Computed values

| formula | space group | functional | DOS(EF) [per eV per atom] |
|---|---|---|---|
| Sr2Ir2Si2B | C2/m | r2SCAN | 0.31 |